- orthorhombic ZnFe14Mn (space group Cmmm, orthorhombic): r2SCAN magnetisation 2.44 T, spin polarisation at Fermi level -61 %
- triclinic NiAlO5As (space group P-1, triclinic), neutral vacant O site (Va_O): r²SCAN+U change of the net moment by a vacancy 0.00 μB
- trigonal KCsAsH (space group P3m1, trigonal): PBEsol formation energy -0.32 eV/atom
- orthorhombic Cd4SeTe3 (space group Amm2, orthorhombic): HSE06 volume 33.7 Å³/atom
- rhombohedral AlInZn2La4 (space group R-3m, rhombohedral): r2SCAN permittivity at 633 nm (ε1) -1.9, permittivity at 633 nm (ε2) 24
- PrYbS3 (space group Cmcm): r2SCAN states at the Fermi level 0.15 per eV per atom
- Ca2AuSb (space group Amm2): HSE06 theoretical band gap 0.00 eV
- orthorhombic Zn5Mn (space group Cmmm, orthorhombic): r2SCAN elastic constant (C44) 50.8 GPa, elastic constant (C55) 52.1 GPa, elastic constant (C66) 50.1 GPa
- CrUF6 (space group C2/m): r²SCAN+U energy above hull 85 meV/atom, density 4.53 g/cm³
- hexagonal C(0001)/rhombohedral ZnPdF6(0001): r²SCAN+rVV10 (remark: this method failed a lab check: work of separation) work of separation 0.632 J/m²
- triclinic C18H14Cl2OTi (space group P-1, triclinic): r2SCAN r2SCAN gap without the coupling 2.38 eV
- ZrI2, I-site S (S_I) (site 1 of 2) in a sheet, 1 in 24: HSE06 substitution energy -0.84 eV
- orthorhombic Nb4CN (space group Cmmm, orthorhombic): r2SCAN density 7.880 g/cm³, mean distance to the nearest neighbour 2.134 Å, lattice constant a 7.242 Å, lattice constant b 7.331 Å, lattice constant c 3.157 Å, mean distance from the Nb site to its 3 nearest neighbours 2.167 Å
- cubic Al4Pt4Sr3 (space group I-43m, cubic), (110) surface plane, top layer Pt, then Al: r2SCAN work function 4.16 eV
- rhombohedral Ag6SeF12 (space group R-3, rhombohedral): HSE06 theoretical gap of one spin 4.08 eV
- FeNi2Cu (space group P4/mmm): r2SCAN bulk modulus 195 GPa
- monoclinic GaNi2Se2S (space group Cc, monoclinic): r2SCAN (remark: may be too low, without LO-TO splitting) highest phonon frequency 374 cm-1
- Ba2UTiTe7 (space group Pnma): r²SCAN+rVV10 formation energy -1.29 eV/atom
- hexagonal GaCoTh (space group P-62m, hexagonal): PBEsol+SOC phonon energy below which half of the resistivity at 77 K lies 13 meV
- Na2Cd2PoO6 (space group C2/m): r²SCAN shifted to the HSE06 gap theoretical onset above band gap 0.73 eV, onset of direct absorption at 10 per μm 3.62 eV, direct absorption at 589 nm 0.00 per μm, efficiency of an ideal solar cell 0.5 μm thick by direct absorption 6.0 %
- monoclinic Ga4SrO7 (space group C2/c, monoclinic): r2SCAN field gradient Vzz (Sr) -5.72 ×10²¹ V/m², field gradient's asymmetry (Sr) 0.65, quadrupole coupling size (Sr) 42.2 MHz, highest NQR line (Sr) 6.79 MHz
- Cu2CdTiSTe3 (space group Cm): HSE06 theoretical smallest direct gap 1.308 eV, hole mass (harmonic mean over directions) 0.446 m_e
- FeNi5Pt2 (space group Pbam): r2SCAN site moments (Fe) 3.29 μB, site moments (Pt) 0.37 μB
- tetragonal InAgMg2 (space group P4/mmm, tetragonal): r2SCAN mean Bader basin volume (Mg) 7.0 Å³, mean Bader basin volume (Ag) 31.5 Å³, mean Bader basin volume (In) 35.4 Å³
- orthorhombic Fe5Zr2B4 (space group Fmmm, orthorhombic): r2SCAN mean Bader charge (Zr) 1.67 e, mean Bader charge (Fe) -0.01 e, mean Bader charge (B) -0.82 e
- BiF5 (space group I4/m), interstitial F: r²SCAN+rVV10 with HSE06 band edges unpaired electrons (charge +1) 0.00, unpaired electrons (charge 0) 1, unpaired electrons (charge -1) 0.00
- CaPtSi3 (space group I4mm): r2SCAN shear strain at the peak stress 26 %, ideal shear strength of the (001) planes along a 13.38 GPa
- Ba2Ag3Te4 (space group Cmce): HSE06 theoretical band gap 0.00 eV
- bixbyite In2O3 (space group Ia-3, cubic), defect pair of O-site C and a vacant O site (C_O–Va_O): r2SCAN (remark: the host may rearrange around C_O–v_O(+4)) transition level above valence band (+4/0) 1.35 eV
- cubic PbS(100) on top of tetragonal ZnSnAs2(100): r²SCAN+rVV10 with HSE06 band edges valence offset (film less substrate) -0.302 eV, conduction offset (film less substrate) -0.502 eV
- tetragonal Zn5Pd4Hf (space group P4/mmm, tetragonal), (101) surface plane, 9.1 Å film: HSE06 work function 4.26 eV
- rhombohedral As8Te9 (space group R-3m, rhombohedral): r²SCAN+SOC (remark: The undoped crystal's own electrons and holes change the coefficient by 10 μV/K or more up to 10¹⁹ per cm³ at 300 K, up to 10²⁰ at 600 K and up to 10²⁰ at 900 K, and the second set's often at heavier doping and lower temperature too. Those values, of which some even have their sign reversed, hang on the overlap, and on giving electrons and holes the same relaxation time. r2SCAN can close a real gap. HSE06 gives these bands no gap) undoped Seebeck coefficient (300 K) -24 μV/K